DFT results

formula & space group & method & lattice thermal conductivity in its best direction at 300 K by the Boltzmann equation in r2SCAN [W/(m K)] \\
\hline
Cd1 Se3 Zn2 & Cc & r²SCAN & 6.58 \\